Simulation summary

1. K2MgPt2O6 in C2/m, No. 12: r2SCAN meta-GGA bulk-to-shear modulus ratio 1.94, longitudinal sound velocity vL 4.94 km s⁻¹, transverse speed of sound 2.73 km s⁻¹, Debye sound velocity vD 3.04 km s⁻¹, Debye temp. 378 K, κph,min 1.0 W m⁻¹ K⁻¹